{"formula": "LaP2", "sg": "Cc", "xc": "HSE06", "calculated energy band gap [eV]": 1.0}
{"formula": "FrAmI3", "sg": "Cmcm", "xc": "r2SCAN+rVV10", "m*_DOS (electrons) [m_e]": 0.44, "effective density of states in the conduction band at 300 K [cm^-3]": 7.3e+18, "splitting between the lowest CB and the next like-spin CB [eV]": 0.04, "opposite-spin CB edge relative to the overall CB minimum [eV]": 0.62, "hole effective mass [m_e]": 4.9, "hole DOS mass m_dh [m_e]": 5.2}
{"formula": "Al2GaP3", "sg": "P3m1, trigonal", "case": "point defect Al(Ga)⁰ (site 1 of 2), cell size N_atoms = 48", "xc": "MN12-SX", "calculated widest band gap in the vicinity of the Fermi level [eV]": 2.288, "calculated energy gap between occupied and unoccupied states [eV]": 2.288}
{"formula": "Cu3Pd2Sr", "sg": "P6/mmm, hexagonal", "case": "(10-11) surface plane, top layer Cu, then Pd", "xc": "r2SCAN", "work function φ [eV]": 4.1}
{"formula": "AuCu3Ba2Sb4", "sg": "P-4m2, tetragonal", "case": "(1 0 0) surface plane, top layer BaCu2Sb2, then BaCuAuSb2", "xc": "r2SCAN", "work function φ [eV]": 3.8}
{"formula": "Co3NiPt5", "sg": "Cmcm", "case": "(151) surface", "xc": "r2SCAN", "surface formation energy [J/m²]": 2.0}
{"formula": "Sn4Ag2Sr3", "sg": "C2/m, monoclinic", "xc": "r2SCAN", "mean imaginary dielectric constant ε₂ due to interband transitions at wavelengths of 800 to 2500 nm": 16}
{"formula": "CoEuAs2", "sg": "Cmcm, orthorhombic", "xc": "r2SCAN", "average QTAIM atomic volume of Eu [Å³]": 18.8, "average QTAIM atomic volume of Co [Å³]": 12.8, "average QTAIM atomic volume of As [Å³]": 21.9}
{"formula": "Os2LaB2", "sg": "Fddd, orthorhombic", "case": "(0 1 0) surface plane, top layer B, then LaOs2", "xc": "r2SCAN", "out-of-plane displacement of outer boron atoms (positive away from the slab centre) [angstrom]": -0.29}
{"formula": "Pmn21 WTe2(001) on R-3 CaSnO3(01-12)", "xc": "r2SCAN+rVV10 with HSE06 band edges", "remark": "this method failed a lab check: a barrier's change between two metals on one substrate", "electron injection barrier [eV]": 2.47, "hole injection barrier [eV]": 2.33}
{"formula": "Cu2Pd6Fe", "sg": "C2/m, monoclinic", "xc": "r2SCAN + spin-orbit coupling", "orbital magnetic moment of copper with spins along the b axis [μB]": 0.003}
{"formula": "Zn2Mg3Ca4", "sg": "C2/m, monoclinic", "xc": "r2SCAN", "g(E_F) [per eV per atom]": 0.66}
{"formula": "Mn4NiCo3", "sg": "Im-3m, cubic", "xc": "HSE06", "atomic volume [Å^3/atom]": 13}
{"formula": "Fe2CaSi2", "sg": "I4/mmm, tetragonal", "case": "(1 0 5) surface plane", "xc": "r2SCAN", "surface formation energy [J/m²]": 1.5}
{"formula": "InCuNiMn", "sg": "F-43m, cubic", "xc": "r2SCAN", "Mn 3d electron count per atom (filled states)": 5.6, "centroid of the occupied Mn 3d PDOS (E_F = 0) [eV]": -3.13, "Ni 3d electron count per atom (filled states)": 9.0, "centroid of the occupied Ni 3d PDOS (E_F = 0) [eV]": -1.77, "Cu 3d electron count per atom (filled states)": 9.7, "centroid of the occupied Cu 3d PDOS (E_F = 0) [eV]": -3.48}
{"formula": "YSi3", "sg": "I4/mmm, tetragonal", "xc": "linear response in r2SCAN", "λ_e-ph": 0.61}
{"formula": "MgAs2", "sg": "I4_122, tetragonal", "case": "point defect C(As), growth conditions giving the lowest defect formation energy", "xc": "r2SCAN with HSE06 band edges", "formation energy at the VBM for charge state +1 [eV]": 3.23, "formation energy at the VBM for charge state 0 [eV]": 3.53, "formation energy at the VBM for charge state -1 [eV]": 4.08}
{"formula": "Ga2NbV2", "sg": "P4/mbm, tetragonal", "case": "uniaxial [110] strain of -2.4%", "xc": "PBEsol", "atomic volume [Å^3/atom]": 14}
{"formula": "Sn3PS4F3", "sg": "R3", "xc": "r2SCAN", "longitudinal e_max [C/m²]": 0.66, "hydrostatic d coefficient magnitude [pC/N]": 14.4, "largest longitudinal piezoelectric voltage constant [mV m/N]": 329, "(k_t²)_max [%]": 17.3, "largest squared electromechanical coupling factor for thickness-shear vibration [%]": 21.4, "highest e_31,f under substrate clamping [C/m²]": 0.54}
{"formula": "VRhCs2S4", "sg": "Fddd, orthorhombic", "xc": "r2SCAN+rVV10 shifted to the HSE06 gap", "long-wavelength refractive index": 2.40, "electronic part of the relative permittivity (ε_el)": 5.76, "index of refraction at 589 nm": 2.51, "birefringence Δn at long wavelengths": 0.569, "589 nm birefringence": 1.322, "energy at which direct absorption first reaches 1 per micrometre [eV]": 1.49}
{"formula": "UCrLaO6", "sg": "P-31c, trigonal", "xc": "r2SCAN+U shifted to the HSE06 gap", "energy at which direct absorption first reaches 1 per micrometre [eV]": 3.43, "calculated offset of the absorption onset above the band gap [eV]": 0.22, "energy at which direct absorption first reaches 10 per micrometre [eV]": 4.05, "direct absorption coefficient at 589 nm [per μm]": 0.00, "ideal PCE at 0.5 μm absorber thickness (direct transitions only) [%]": 1.5}
{"formula": "Al2Ga2Ba", "sg": "I4/mmm, tetragonal", "xc": "r2SCAN", "L* (CIELAB colour)": 82, "redness (a*)": -2, "colour coordinate b*": -1, "C*": 3}
{"formula": "C8H20N2NiO6", "sg": "P2_1/c, monoclinic", "xc": "r2SCAN+rVV10 shifted to the HSE06 gap", "refractive index at 589 nm for light polarized at 6° to a": 1.55, "n_b(589 nm)": 1.56, "index of refraction at 589 nm almost perpendicular to the ab-plane": 1.58}
{"formula": "In6WO12", "sg": "R-3", "xc": "r2SCAN", "α_a (300 K) [ppm/°C]": 5.7, "coefficient of linear thermal expansion (CLTE) parallel to b at 300 K [ppm/°C]": 5.7, "lattice thermal expansion coefficient (1/c)(dc/dT) at 300 K [ppm/°C]": 9.4}